Simulation summary

r2SCAN meta-GGA run on Pd8Te (space group No. 139) finished: lowest zone-centre optic mode frequency (negative when imaginary) = 62.80 cm-1
rVV10 run on MnSe2 (space group P-3m1), on the lattice of MnS2 finished: lowest zone-centre optic mode frequency (negative when imaginary) = 154.0 cm-1
SevenNet-l3i5 (machine-learned potential) run on InNi2Ga (space group No. 123) finished: lowest zone-centre optic mode frequency (negative when imaginary) = 89.89 cm-1
DFT (PBEsol) run on Sc3GeN (space group Pm-3m) finished: lowest zone-centre optic mode frequency (negative when imaginary) = 139.2 cm-1
MACE-MPA-0 (machine-learned potential) run on HfZnCuAl (space group No. 216) finished: lowest zone-centre optic mode frequency (negative when imaginary) = 133.1 cm-1
DFT (PBEsol) run on InAl3P2Sb2 (space group No. 8), -1% biaxial strain parallel to (001) finished: lowest zone-centre optic mode frequency (negative when imaginary) = 46.65 cm-1
SevenNet-l3i5 (machine-learned potential) run on TiNb5 (space group No. 65), under 7.5 GPa pressure finished: lowest zone-centre optic mode frequency (negative when imaginary) = 90.33 cm-1
DFT (PBEsol) run on BaAuGaSn2 (space group No. 107) finished: lowest zone-centre optic mode frequency (negative when imaginary) = 57.36 cm-1, phonon-limited basal-plane resistivity at 300 K = 14.90 micro-ohm cm, phonon resistivity ρ_ph parallel to c at T = 300 K = 33.95 micro-ohm cm, e-ph coupling constant = 0.392, electron mean free path at 300 K = 10.01 nm
r2SCAN meta-GGA run on MgCd6SeTe6 (space group R3m) finished: lowest zone-centre optic mode frequency (negative when imaginary) = 16.95 cm-1, directionally averaged lattice thermal conductivity κ_L at 300 K = 4.033 W m⁻¹ K⁻¹, phonon thermal conductivity perpendicular to the c-axis at 300 K = 4.276 W m⁻¹ K⁻¹, lattice thermal conductivity parallel to c (300 K) = 3.547 W m⁻¹ K⁻¹, mean κ_lat of the monoisotopic crystal at T = 300 K = 4.099 W m⁻¹ K⁻¹
DFT (PBEsol) run on 2H-BaNiO3 (space group P63/mmc), -0.75% biaxial strain in the (10-10) plane finished: lowest zone-centre optic mode frequency (negative when imaginary) = 12.26 cm-1
DFT (PBEsol) run on Y4MgAg (space group P4/mmm) finished: lowest zone-centre optic mode frequency (negative when imaginary) = 68.42 cm-1
rVV10 run on Zr2SSeTe2 (space group P3m1), +0.5% uniaxial strain along [11-20] finished: lowest zone-centre optic mode frequency (negative when imaginary) = 23.78 cm-1
r2SCAN meta-GGA run on Na3InI2Cl4 (space group No. 2), +1% biaxial strain parallel to (001) finished: lowest zone-centre optic mode frequency (negative when imaginary) = 36.28 cm-1
PET-MAD-S 1.6 (machine-learned potential) run on SrPt3Si2 (space group No. 191) finished: lowest zone-centre optic mode frequency (negative when imaginary) = 43.53 cm-1
r2SCAN meta-GGA run on Cs2ZrBr5I (space group No. 107) finished: lowest zone-centre optic mode frequency (negative when imaginary) = 22.91 cm-1
DFT (PBEsol) run on RbK2F3 (space group No. 71) finished: lowest zone-centre optic mode frequency (negative when imaginary) = -85.21 cm-1